## LaMo$_2$Si$_2$C (P4/mmm), under uniaxial strain of +1.6% in the [110] direction
r2SCAN meta-GGA results
near-Fermi-level density of states (DOS, window half-width ≈ 0.2 eV): 0.434 states/eV per atom
strain energy E$_s$: 3.281 meV atom⁻¹
longitudinal stress in uniaxial tension (+) or compression (−): 3.982 GPa

## copper(II) fluoride (P4$_2$/mnm)
DFT (PBEsol) results
near-Fermi-level density of states (DOS, window half-width ≈ 0.2 eV): 1.067 states/eV per atom